We ran DFT-r2SCAN on CaLaMg in P4/nmm and found that its magnetisation is 0.020 T and its spin polarisation at Fermi level is 5 %.
We ran r2SCAN+U on TlUGeO5 in C2/c and found that its nearest neighbours (Ge–O) is 1.76 Å, its nearest neighbours (U–O) is 2.09 Å and its nearest neighbours (Tl–O) is 2.67 Å.